First-principles data

NaLiSc2Te4 (P4/mmm) by PET-OMAD-S (machine-learned potential) => cell volume 203.9 Å³, number of formula units Z 1, volume per atom 25.49 Å³